DFT results

tetragonal Tl4CdHgSi2Se8 in P-42m | GW (G0W0 from r²SCAN) (remark: doubtful) | extinction coefficient k at 589 nm: 0.025
RbIrF6 in R-3m | PBEsol | extinction coefficient k at 589 nm: 0.001